Simulation summary

thallium yttrium uranium telluride Tl4Y3UTe8 in R-3m, rhombohedral
functional: r2SCAN+rVV10
mean Tl Bader volume: 32.1 Å3
mean Y Bader volume: 16.7 Å3
mean U Bader volume: 24.2 Å3
mean Te Bader volume: 43.9 Å3